DFT results

Formula, Space group, Case, Functional, Surface ionisation energy by DD-RSH-CAM at the most stable face [eV], Surface electron affinity by DD-RSH-CAM [eV]
B₂Se₃ (boron selenide), #9, (133̄) surface plane, "DD-RSH-CAM, as a correction to r2SCAN", 5.61, 3.51